Simulation summary

When monoclinic CaCoO3 (P2_1/m) is calculated with DFT-HSE06, the maximum absolute site-projected moment within Co spheres is 0.96 μ_B. When RbTl2V3F12 (R-3m) is calculated with DFT-HSE06, the maximum absolute site-projected moment within V spheres is 1.52 μ_B. When monoclinic Li4CrF6 (P2_1/c) is calculated with DFT-HSE06, the maximum absolute site-projected moment within Cr spheres is 3.15 μ_B. When triclinic K2TlWBr8 (P-1) is calculated with DFT-HSE06, the maximum absolute site-projected moment within W spheres is 1.20 μ_B, the maximum absolute site-projected moment within Tl spheres is 0.18 μ_B and the maximum absolute site-projected moment within Br spheres is 0.15 μ_B.